Simulation summary

formula & symmetry & functional & remark & DFT-r2SCAN reaction barrier for NH$_3$ dissociation starting from the free molecule and clean surface [eV] \\
\hline
AlFe$_4$Si$_3$(10$\bar{1}$1) surface & R3 & r²SCAN & on the FeAl side of (10−11), with the saddle 0.09 eV below the gas & 0.00 \\
Co$_3$MnWTiGe$_3$(010) surface & Pmn2$_1$ & r²SCAN & on (010), with the saddle 0.42 eV below the gas & 0.00 \\